{"formula": "cubic ZrFe₄Pt", "sg": "F4̄3m", "xc": "r²SCAN", "magnetic moment at the Zr site [Bohr magnetons]": -0.49, "magnetic moment at the Fe site [Bohr magnetons]": 2.67, "magnetic moment at the Pt site [Bohr magnetons]": 0.35}
{"formula": "monoclinic MnAuSe₄", "sg": "P2/m", "xc": "r²SCAN", "magnetic moment at the Mn site [Bohr magnetons]": 3.96}
{"formula": "Sr8MgGa2", "sg": "C2/m", "xc": "r²SCAN", "magnetic moment at the Mg site [Bohr magnetons]": 0.22, "magnetic moment at the Ga site [Bohr magnetons]": 0.16}
{"formula": "orthorhombic TlYbInTe₃", "sg": "Cmcm", "xc": "r2SCAN+rVV10", "magnetic moment at the Yb site [Bohr magnetons]": 0.08}
{"formula": "LiSrTiF6", "sg": "Cc", "xc": "r2SCAN+U", "magnetic moment at the Ti site [Bohr magnetons]": 0.71}
{"formula": "Pb2CdPtO6", "sg": "Cmmm", "xc": "r²SCAN", "magnetic moment at the Pt site [Bohr magnetons]": 0.08}
{"formula": "monoclinic C₅H₁₁CoNO₇S", "sg": "P2₁", "xc": "r2SCAN+rVV10", "magnetic moment at the Co site [Bohr magnetons]": 2.56}
{"formula": "monoclinic CrFe₃Rh₆", "sg": "P2₁/m", "xc": "r²SCAN", "magnetic moment at the Cr site [Bohr magnetons]": -2.73}
{"formula": "triclinic Na₂CoSi₄O₁₀", "sg": "P1̄", "xc": "r2SCAN+U", "magnetic moment at the Co site [Bohr magnetons]": 2.59}
{"formula": "LaCo2As2", "sg": "I4/mmm", "xc": "r²SCAN", "magnetic moment at the Co site [Bohr magnetons]": 1.04}
{"formula": "monoclinic K₃WF₇", "sg": "Cm", "xc": "r2SCAN+U", "magnetic moment at the W site [Bohr magnetons]": 1.00}
{"formula": "cubic TiCrMnIr", "sg": "F4̄3m", "xc": "r²SCAN", "magnetic moment at the Ti site [Bohr magnetons]": 0.46, "magnetic moment at the Cr site [Bohr magnetons]": -2.65, "magnetic moment at the Mn site [Bohr magnetons]": 3.84, "magnetic moment at the Ir site [Bohr magnetons]": 0.28}